Calculated properties

According to HISS, tetragonal NiRuHfSi2 (space group I-4m2) has a volume of 14 Å³/atom. According to HSE06+D3, rhombohedral In2PbTe4 (space group R-3m) has a volume of 35 Å³/atom.